Calculated properties

compound & method & valence band discontinuity ΔEv (positive if higher in the film) [eV] & conduction band discontinuity ΔEc (positive if higher in the film) [eV] \\
\hline
tetragonal LaOF(100) deposited on monoclinic Ga2O3(100) & r2SCAN+rVV10 with HSE06 band edges & 0.55 & 2.77 \\
R-3 CaSnO3(0001) on Fm-3m PbTe(111) & r2SCAN+rVV10 with HSE06 band edges & -2.73 & 1.69 \\